{"formula": "LaCrO₃(110) (Pnma)/NaRhO₂(0001) (R3̄m) heterojunction", "xc": "r2SCAN+rVV10 with HSE06 band edges", "valence band step from NaRhO₂ to LaCrO₃ [eV]": -1.19, "conduction band step from NaRhO₂ to LaCrO₃ [eV]": -0.03}
{"formula": "Ba₂ZrO₄(001) (I4/mmm)/CdS(100) (F4̄3m) heterojunction", "xc": "r2SCAN+rVV10 with HSE06 band edges", "valence band step from CdS to Ba₂ZrO₄ [eV]": -0.46, "conduction band step from CdS to Ba₂ZrO₄ [eV]": 2.04}